Task: estimate the rVV10 result for GeBr2 (P212121, no. 19) (remark: doubtful).
Answer: density 4.236 g/cm^3 and length of lattice vector c 8.221 Å

Task: estimate the r2SCAN+rVV10 result for TiSi2N4 (P-3m1, no. 164).
Answer: density 3.73 g/cm^3, decomposition energy ΔEd (compound minus competing phases) 99 meV atom⁻¹ and cohesive energy per atom 6.20 eV per atom

Task: estimate the DFT (r2SCAN) result for Ti4InAlN2 (Pmmn).
Answer: density 5.48 g/cm^3, decomposition energy ΔEd (compound minus competing phases) 9 meV atom⁻¹, cohesive energy per atom 5.53 eV per atom and density of states at the Fermi level 0.48 per eV per atom